DFT results

V3FeRh2 [Cmmm]
functional: r2SCAN
ρλ product along the least favorable axis: 24.7 ×10⁻¹⁶ Ω m²

Li5Cr2N5 [P-1]
functional: r2SCAN
computed total gap width in the non-metallic spin channel: 1.95 eV